Computed values

When WMn₄Al₃ (space group P4/mmm) is calculated with r2SCAN meta-GGA (remark: metallic, and in good metals electrons carry most of the heat), the B/G is 1.41, the P-wave velocity VP is 6.11 km s⁻¹, the transverse acoustic velocity is 3.69 km s⁻¹, the mean sound velocity vm is 4.08 km s⁻¹, the Debye temperature θD is 513 K and the minimum lattice thermal conductivity is 1.3 W/m-K.